## orthorhombic BaBiS3 [No. 19]
r2SCAN+rVV10 results
electron mass parallel to the a-axis: 0.65 mₑ
conduction-band effective mass along b: 4.0 mₑ
electron effective mass me* along the c direction: 5.7 mₑ

## monoclinic Li3Mg2UO6 [No. 12]
r2SCAN+U results
conduction-band effective mass along b: 8.6 mₑ
electron m* at 8° relative to the a axis: 10 mₑ
electron effective mass in a direction tilted 8 degrees from the perpendicular to the ab plane: 27 mₑ

## SrGa4S7 [Pmn21]
r2SCAN results
electron mass parallel to the a-axis: 0.24 mₑ
electron effective mass me* along the c direction: 1.1 mₑ
conduction-band effective mass along b: 3.1 mₑ

## RbCd(NO2)3 [R3]
r2SCAN results
electron mass m* in the basal (ab) plane: 23 mₑ
electron effective mass me* along the c direction: 24 mₑ

## monoclinic strontium iron tungstate
r2SCAN+U results
effective electron mass at 9° to the c direction: 1.5 mₑ
effective mass of electrons at an angle of 9° to the normal of the (100) plane: 3.4 mₑ
conduction-band effective mass along b: 3.5 mₑ

## rhombohedral Li2YAtO6 [No. 148]
r2SCAN results
electron mass m* in the basal (ab) plane: 1.5 mₑ
electron effective mass me* along the c direction: 0.93 mₑ

## monoclinic SrMgGe2O6 [No. 15]
r2SCAN results
effective electron mass at 2° to the c direction: 0.38 mₑ
effective mass of electrons at an angle of 2° to the normal of the (100) plane: 0.42 mₑ
conduction-band effective mass along b: 0.43 mₑ

## monoclinic EuHf(PO4)2 [No. 12]
r2SCAN results
conduction-band effective mass along b: 0.94 mₑ
effective electron mass at 4° to the c direction: 1.2 mₑ
effective mass of electrons at an angle of 4° to the normal of the (100) plane: 5.5 mₑ

## PdAlPaO6 [P312]
r2SCAN results
electron mass m* in the basal (ab) plane: 9.5 mₑ
electron effective mass me* along the c direction: 2.1 mₑ

## orthorhombic TlY2F7 [No. 65]
r2SCAN results
electron mass parallel to the a-axis: 0.84 mₑ
electron effective mass me* along the c direction: 0.96 mₑ
conduction-band effective mass along b: 2.3 mₑ

## orthorhombic RbCaScF6 [No. 74]
r2SCAN results
electron mass parallel to the a-axis: 0.64 mₑ
conduction-band effective mass along b: 0.66 mₑ
electron effective mass me* along the c direction: 0.67 mₑ

## orthorhombic RbLiPuS3 [No. 63]
r2SCAN+rVV10 results
electron effective mass me* along the c direction: 2.6 mₑ
electron mass parallel to the a-axis: 8.7 mₑ